Computed values

Task: estimate the DFT (r2SCAN) result for manganese monoboride (MnB) [I4₁/amd, #141].
Answer: bulk modulus 250 GPa

Task: estimate the DFT (r2SCAN) result for La₃AlGe [Pmc2₁, #26].
Answer: bulk modulus 48 GPa

Task: estimate the PET-OMAD-S (machine-learned potential) result for BaAg₂Si₂ [I4/mmm, #139].
Answer: bulk modulus 72 GPa

Task: estimate the r²SCAN+rVV10 result for cesium-intercalated graphite (CsC₈) [P6₂22, #180].
Answer: bulk modulus 108 GPa

Task: estimate the r²SCAN+rVV10 result for C₁₄H₁₄ClN [P1̄, #2].
Answer: bulk modulus 12 GPa

Q: What does DFT (r2SCAN) give for CsBa2LaPt2Zn2C12 [P-3m1]?
A: The bulk modulus is 103 GPa.

Q: What does r²SCAN+rVV10 give for GeOF₂ [Pnna, #52]?
A: The bulk modulus is 9 GPa.

Q: What does r²SCAN+rVV10 give for C₁₈H₁₉N [C2, #5]?
A: The bulk modulus is 11 GPa.

Task: estimate the DFT (r2SCAN) result for PrEr₃S₆ [P2₁/m, #11].
Answer: bulk modulus 80 GPa

Q: What does DFT (r2SCAN) give for CsCu4S3 [P4/mmm]?
A: The bulk modulus is 51 GPa.

Task: estimate the r²SCAN+rVV10 result for Cs₂Ag₃Cu₃Ge₈Si₆S₂₄ [R3, #146].
Answer: bulk modulus 33 GPa

Task: estimate the r²SCAN+rVV10 result for Sr₂BiSb₂ [Immm, #71].
Answer: bulk modulus 43 GPa

Task: estimate the DFT (r2SCAN) result for Ti₄Ru₃Rh [Pmmm, #47].
Answer: bulk modulus 225 GPa

Task: estimate the DFT (r2SCAN) result for Cu2ZnGa [Fm-3m].
Answer: bulk modulus 133 GPa

Task: estimate the r²SCAN+rVV10 result for Ba₂AuBi₂ [C2/m, #12].
Answer: bulk modulus 35 GPa

Q: What does r²SCAN+rVV10 give for BaV₂F₁₂ [C2, #5]?
A: The bulk modulus is 22 GPa.

Q: What does DFT (r2SCAN) give for V₃Mo₆Cr₂ [C2/m, #12]?
A: The bulk modulus is 201 GPa.

Task: estimate the r²SCAN+rVV10 result for Bi₂Zn₂Mn₃In₄Te₈ [Pmm2, #25].
Answer: bulk modulus 35 GPa

Task: estimate the DFT (r2SCAN) result for Ca₃Ga₂ [Immm, #71].
Answer: bulk modulus 35 GPa

Task: estimate the SevenNet-l3i5 (machine-learned potential) result for In₃B₂As₅ [R3m, #160].
Answer: bulk modulus 50 GPa

Task: estimate the PET-OMat-S (machine-learned potential) result for NaLiBe₂P₂ [P3̄m1, #164].
Answer: bulk modulus 55 GPa

Q: What does r²SCAN+U give for Cs4Li2Cu4CoAlF24 [P2/m]?
A: The bulk modulus is 53 GPa.

Q: What does r²SCAN+D4 give for Nb2AsS10 [P21212]?
A: The bulk modulus is 15 GPa.

Task: estimate the PET-OMAD-S (machine-learned potential) result for Ag8Si [I4/mmm].
Answer: bulk modulus 115 GPa

Task: estimate the DFT (r2SCAN) result for Cr₅B₃ [I4/mcm, #140].
Answer: bulk modulus 311 GPa

Q: What does r²SCAN+rVV10 give for MgGa₂Sb₂Te [Imm2, #44]?
A: The bulk modulus is 48 GPa.

Q: What does DFT (r2SCAN) give for MgZrN₂ [I4₁/amd, #141]?
A: The bulk modulus is 199 GPa.

Task: estimate the DFT (r2SCAN) result for ZrAuZn₄ [P6/mmm, #191].
Answer: bulk modulus 117 GPa

Q: What does DFT (r2SCAN) give for Y₃Rh₂Cu [P3̄m1, #164]?
A: The bulk modulus is 101 GPa.

Q: What does DFT (r2SCAN) give for Zr₂RuGa₃ [P6₃/mmc, #194]?
A: The bulk modulus is 151 GPa.

Task: estimate the DFT (r2SCAN) result for Cr4Ir5Zn [P4/mmm].
Answer: bulk modulus 228 GPa

Task: estimate the AM05 result for CsRbCaH₄ [Cmcm, #63].
Answer: bulk modulus 16 GPa